{"compound": "TiGe2N4", "space_group": "Pnma, #62", "method": "r2SCAN+rVV10", "net magnetic moment per f.u. [μB]": 0.00}
{"compound": "Cr2GaSe4", "space_group": "Fd-3m, #227", "method": "GGA-PBE", "net magnetic moment [μB per formula unit]": 6.29}
{"compound": "Co3FeSb4", "space_group": "C2/m, #12", "method": "r²SCAN", "remark": "the magnetic order is undecided", "total spin moment [μB/formula unit]": 0.00}
{"compound": "AlNi2RbO6", "space_group": "P-31m, #162", "method": "r2SCAN+rVV10", "total spin moment [μB per formula unit]": 0.00}
{"compound": "LiCoAsO4", "space_group": "P21/m", "method": "r2SCAN+U", "total magnetization [μB per formula unit]": 0.00}
{"compound": "Fe4Ta7Si2C7", "space_group": "I4mm, #107", "method": "r²SCAN", "remark": "the magnetic order is undecided", "net magnetic moment [μB/formula unit]": 0.00}
{"compound": "Sr4O3", "space_group": "R-3m, #166", "method": "rev-vdW-DF2", "net magnetic moment [μB per formula unit]": 0.00}
{"compound": "IrMgSb", "space_group": "F-43m, #216", "method": "r²SCAN", "magnetic moment per formula unit [μB]": 0.00}